Computed values

| Formula | Space group | System | Method | Result | experiment |
|---|---|---|---|---|---|
| trigonal PbCdSSe | P3m1, no. 156 | - | LDA | theoretical electronic band gap 0.39 eV | - |
| AlB2-type YB2 | P6/mmm | -2.4% biaxial strain in the (0001) plane | PBEsol | basal-plane resistivity due to electron-phonon scattering at 300 K 11.21 micro-ohm cm; e-ph resistivity at 300 K (I ∥ c) 14.98 micro-ohm cm; dimensionless electron–phonon coupling λ_el-ph 0.409; electron mean free path at 300 K 9.805 nm | unstrained YB2 (AlB2 type, P6/mmm): resistivity 39 μΩ cm (single crystal, in the basal plane); unstrained YB2 (P6/mmm): resistivity 39 μΩ cm (298 K) |
| Co2VGa | Fm-3m | - | r2SCAN | density 8.47 g/cm^3; energy above the convex hull of competing phases -101 meV atom⁻¹; atomisation energy per atom 4.56 eV/atom; N(E_F) 0.28 per eV per atom | - |
| hexagonal Zr6MnTe2 (zirconium manganese telluride) | P-62m, no. 189 | - | PBE | total magnetic moment per atom 0.16 μB/atom | - |
| orthorhombic ZrCuAl2 intermetallic | Cmcm, no. 63 | - | r2SCAN | density 5.35 g/cm^3; energy above the convex hull of competing phases 77 meV atom⁻¹; atomisation energy per atom 4.64 eV/atom; N(E_F) 0.68 per eV per atom | - |
| In2TeS | R-3m | - | PBEsol+D3(BJ) | N(E) within ~0.2 eV of E_F 0.471 states/eV per atom; average v_F 7.509 10⁵ m/s | - |
| orthorhombic CaY2Te7 (calcium yttrium telluride) | Cmmm, no. 65 | - | r2SCAN+rVV10 | energy width ΔE of the transparent range above the lowest plasmon resonance 0.00 eV; bandwidth of hyperbolic dispersion 1.78 eV; metric chroma (C*) 27; lightness L* 66; a* (redness/greenness) 25; b* 9 | - |
| rhombohedral LiYS2 (lithium yttrium sulfide) | R-3m, no. 166 | - | HSE06@PBE | theoretical electronic band gap 2.88 eV | - |